B11 TiAu in P4/nmm; PBE+D3; unit cell volume: 65.76 Å³; number of atoms in the cell: 4; volume per atom: 16.44 Å³
α-tetrathiafulvalene (C6H4S4); HSE06+D3(BJ); unit cell volume: 376.3 Å³; number of formula units Z: 2
K2SiAs2 in No. 72; r2SCAN; unit cell volume: 592.4 Å³; number of formula units Z: 4
Au3Ag4Pt2 in No. 2; r2SCAN; unit cell volume: 151.1 Å³; number of atoms in the cell: 9
TiAl4 in R-3m; PBE; unit cell volume (hexagonal axes, 15 atoms): 250.5 Å³
hexagonal cadmium telluride; MACE-MPA-0+D3(BJ) (machine-learned potential); unit cell volume: 140.6 Å³; number of formula units Z: 2; volume per atom: 35.15 Å³
SnZnZrCd in No. 47; r2SCAN; unit cell volume: 79.32 Å³; number of atoms in the cell: 4
AlGaLa in No. 62; r2SCAN; unit cell volume: 281.6 Å³; number of formula units Z: 4
InCu6NaO8 in No. 200; r2SCAN; unit cell volume (Z = 1): 166.2 Å³
ilmenite zinc metastannate; WC; unit cell volume (hexagonal axes): 347.4 Å³; number of formula units Z: 6
scheelite-type silver pertechnetate; PET-OMat-S (machine-learned potential); unit cell volume (Z = 4): 349.8 Å³; volume per atom: 14.57 Å³
RuYP in No. 129; r2SCAN; unit cell volume (Z = 2): 108.1 Å³
NiGeSb in No. 14; r2SCAN; unit cell volume: 216.0 Å³; number of formula units Z: 4
VHf in No. 221; r2SCAN; unit cell volume (2 atoms): 37.45 Å³; volume per atom: 18.72 Å³
In4BP5 in No. 160; GFN1-xTB (tight binding); unit cell volume (hexagonal axes): 716.7 Å³; number of atoms in the cell: 30
MnEuTlS3 in No. 11; r2SCAN; unit cell volume (Z = 2): 286.7 Å³